Compound  Method  Remark  Result
P63mc BeO(11-20) on I4/mmm Sr4P2O(101)  r2SCAN+rVV10 with HSE06 band edges  -  valence band step from Sr$_4$P$_2$O to BeO -4.27 eV; conduction band step from Sr$_4$P$_2$O to BeO 3.42 eV
tetragonal AlInP$_2$(100) [zincblende (110)] covered by cubic SrS(100)  r2SCAN+rVV10 with HSE06 band edges  -  valence band step from AlInP$_2$ to SrS -1.03 eV; conduction band step from AlInP$_2$ to SrS 0.20 eV
rhombohedral Al$_2$O$_3$(01$\bar{1}$2) covered by tetragonal RuIn$_3$(001)  r2SCAN+rVV10 with HSE06 band edges  -  valence band step from Al$_2$O$_3$ to RuIn$_3$ 3.85 eV; conduction band step from Al$_2$O$_3$ to RuIn$_3$ -3.79 eV
rhombohedral MgAl$_2$Se$_4$(0001) covered by hexagonal K$_3$P(10$\bar{1}$0)  r2SCAN+rVV10 with HSE06 band edges  -  valence band step from MgAl$_2$Se$_4$ to K$_3$P 1.66 eV; conduction band step from MgAl$_2$Se$_4$ to K$_3$P 0.575 eV
tetragonal CdSnP$_2$(100) covered by chalcopyrite MgGeAs$_2$(100), coincidence cell 2  r2SCAN+rVV10 with HSE06 band edges  not checked against measurements  valence band step from CdSnP$_2$ to MgGeAs$_2$ 0.04 eV; conduction band step from CdSnP$_2$ to MgGeAs$_2$ 0.35 eV
chalcopyrite AgAlTe$_2$(110) covered by tetragonal CdZnTe$_2$(100) [zincblende (110)], coincidence cell 4  r2SCAN+rVV10 with dielectric-dependent hybrid r2SCAN band edges  this method missed its lab check  valence band step from AgAlTe$_2$ to CdZnTe$_2$ 0.08 eV; conduction band step from AgAlTe$_2$ to CdZnTe$_2$ -0.39 eV
HfO$_2$(010) (Pbca) covered by orthorhombic GeSe(001)  r2SCAN+rVV10 with HSE06 band edges  -  valence band step from HfO$_2$ to GeSe 3.84 eV; conduction band step from HfO$_2$ to GeSe -0.843 eV
tetragonal BiOI(001) covered by tetragonal AlInAs$_2$(100) [zincblende (110)]  r2SCAN+rVV10 with HSE06 band edges  -  valence band step from BiOI to AlInAs$_2$ 1.90 eV; conduction band step from BiOI to AlInAs$_2$ 1.29 eV
eulytite-type Bi$_4$Ge$_3$O$_{12}$(110) covered by cubic GaN(110)  r2SCAN+rVV10 with HSE06 band edges  -  valence band step from Bi$_4$Ge$_3$O$_{12}$ to GaN 1.43 eV
chalcopyrite MgGeAs$_2$(100) covered by tetragonal MgSiAs$_2$(100), coincidence cell 3  HSE06  not checked against measurements  valence band step from MgGeAs$_2$ to MgSiAs$_2$ -0.19 eV; conduction band step from MgGeAs$_2$ to MgSiAs$_2$ 0.03 eV
hexagonal WSe$_2$(0001) covered by trigonal Pd$_3$P$_2$S$_8$(0001)  r2SCAN+rVV10 with HSE06 band edges  -  valence band step from WSe$_2$ to Pd$_3$P$_2$S$_8$ -1.89 eV; conduction band step from WSe$_2$ to Pd$_3$P$_2$S$_8$ -0.779 eV
I-42d CdSnP2(100) on P-4m2 InGaAs2(001) [zincblende (100)], fit 3  r2SCAN+rVV10 with dielectric-dependent hybrid r2SCAN band edges  not checked against measurements  valence band step from InGaAs$_2$ to CdSnP$_2$ -0.39 eV; conduction band step from InGaAs$_2$ to CdSnP$_2$ 0.31 eV